DFT results

| Formula | Functional | Remark | Result |
|---|---|---|---|
| TiPtGe (110) on top of P$_2$O$_5$ (100) | r2SCAN+rVV10 | - | work of separation per unit area 0.32 J/m^2; shortest nearest-neighbour distance across the interface 2.19 Å; interface dipole 0.62 eV |
| Bi$_2$O$_2$Se (103) on top of BaSe$_3$ (100) | r2SCAN+rVV10 | - | work of separation per unit area 0.561 J/m^2; shortest nearest-neighbour distance across the interface 2.56 Å; interface dipole -0.484 eV |
| IrSi (011) (MnP type) covered by Ag (111) | r2SCAN+rVV10 | - | interface separation energy 2.29 J/m^2; metal–substrate work of adhesion W$_a$ (not exceeding 2σ_metal) 2.29 J/m^2; contact angle 32 deg; interfacial spacing d 1.95 Å |
| Ni (100) on top of ZrN (100) | r2SCAN+rVV10 | - | work of separation per unit area 3.09 J/m^2; shortest nearest-neighbour distance across the interface 2.08 Å; V$_{CPD}$ 2.99 eV |
| BaAl$_2$O$_4$ (10$\bar{1}$0) on top of MnTiO$_3$ (0001), lattice match 2 | r2SCAN+rVV10 | - | work of separation per unit area 2.26 J/m^2; shortest nearest-neighbour distance across the interface 1.98 Å; interface dipole 1.08 eV |
| Fm-3m NbN(100) on C2/m AlNbO4(110) | r2SCAN+rVV10 | this method failed a lab check: work of separation | work of separation per unit area 1.40 J/m^2 |
| MgGeP$_2$ (100) on top of TiO$_2$ (112) (I4$_1$/amd) | r2SCAN+rVV10 | - | work of separation per unit area 0.96 J/m^2; shortest nearest-neighbour distance across the interface 1.95 Å; interface dipole -0.21 eV |
| CoSn (10$\bar{1}$0) on top of SrTiO$_3$ (110) | r2SCAN+rVV10 | this method failed a lab check: work of separation | work of separation per unit area 1.06 J/m^2 |
| SrF$_2$ (111) on top of SrCaSi (001) | r2SCAN+rVV10 | - | work of separation per unit area 0.57 J/m^2; shortest nearest-neighbour distance across the interface 2.18 Å; interface dipole -0.44 eV |
| Ca$_3$WO$_6$ (001) on top of ZnTe (110) | r2SCAN+rVV10 | - | work of separation per unit area 0.656 J/m^2; shortest nearest-neighbour distance across the interface 1.93 Å; interface dipole -1.43 eV |
| Sn (101) on top of ZnSnAs$_2$ (101) | r2SCAN+rVV10 | this method failed a lab check: work of separation | work of separation per unit area 0.788 J/m^2 |
| NaCl (110) on top of YFeO$_3$ (001) | r2SCAN+rVV10 | - | work of separation per unit area 1.10 J/m^2; shortest nearest-neighbour distance across the interface 2.34 Å; interface dipole -0.362 eV |